ZrO₂/V₃Zr interface by r2SCAN with HSE06 band edges (remark: a learned potential made the glass; doubtful) => Schottky barrier to the valence band 4.12 eV
HfSiO₄/Pb₃Ru interface by r2SCAN with HSE06 band edges (remark: a learned potential made the glass; doubtful) => Schottky barrier to the valence band 4.55 eV